Calculated properties

When InIrO₄ (P2/c, no. 13) is calculated with r2SCAN, the relative change in magnetic moment per unit volumetric strain, (dM/M)/(dV/V) is 0.38 and the bulk modulus −V(∂P/∂V) is 183 GPa.